Within r²SCAN+U, orthorhombic MnCo₂CaO₆ (space group Cmcm, No. 63) is found to have a unit cell volume (Z = 4) of 451.2 Å³.

rhombohedral VWN (space group R3m, No. 160) was studied in PBE, where its volume of the conventional unit cell (hexagonal axes) equals 103.1 Å³, its number of atoms in the cell equals 9 and its volume per atom equals 11.45 Å³.

CrCo4Ga3 (space group P4/mmm) was studied in r²SCAN, where its cell volume (Z = 1) equals 92.67 Å³.

Within r²SCAN, R8 elemental silicon (space group R3̄, No. 148) is found to have a unit cell volume (hexagonal axes, 24 atoms) of 435.5 Å³.

cubic PtV₆Sb (space group Pm3̄, No. 200) was studied in r²SCAN, where its volume of the conventional unit cell (8 atoms) equals 115.1 Å³ and its volume per atom equals 14.39 Å³.

Within Stillinger-Weber (force field), orthorhombic HgCd₂Se₂Te (space group Imm2, No. 44) is found to have a cell volume V of 356.6 Å³, a number of atoms in the cell of 12 and a volume per atom of 29.71 Å³.

trigonal ordered Ga₀.₅Al₀.₅N (space group P3m1, No. 156) was studied in RPBE, where its cell volume (4 atoms) equals 45.56 Å³.

Ta2NbMo (space group Fm-3m) was studied in r²SCAN, where its conventional cell volume equals 276.3 Å³ and its number of atoms in the cell equals 16.

monoclinic InCoY₄ (space group C2/c, No. 15) was studied in r²SCAN, where its unit cell volume equals 657.8 Å³ and its number of atoms in the cell equals 24.

Within MACE-MPA-0 (machine-learned potential), TaIn2 (space group P4/mmm) is found to have a unit cell volume (Z = 1) of 64.55 Å³.

Within PBEsol, tetragonal ordered Hf₀.₅Ti₀.₅O₂ (space group P4/nbm, No. 125) is found to have a cell volume (12 atoms) of 122.7 Å³ and a volume per atom of 10.22 Å³.

tetragonal CuLi₃O₃ (space group P4₂/mnm, No. 136) was studied in r²SCAN+U, where its unit cell volume (Z = 4) equals 267.4 Å³.